Q: What does PBE+U give for Li4AuNiO5 (space group Cmcm)?
A: The unit cell volume (Z = 4) is 459.8 Å³.